DFT results

We ran r2SCAN meta-GGA on the Sc-Fe-Al compound Sc4FeAl3 (space group P4/mmm) and found that its magnetic moment per atom is 0.12 μB/atom.
We ran AM05 on the chromium platinum cobalt phosphide CrPt4CoP (space group P4/mmm) (remark: doubtful) and found that its magnetic moment per atom is 0.30 μB/atom.
When a sheet of Hf2VSe3Te3 (space group Cm) (2 layers) is calculated with r²SCAN+D3(BJ), the magnetic moment per atom is 0.17 μB/atom.
We ran mBEEF on the Co-Al compound Co5Al4 (space group I4/mmm) (-4.5% isotropic strain within the (001) plane) and found that its magnetic moment per atom is 0.64 μB/atom.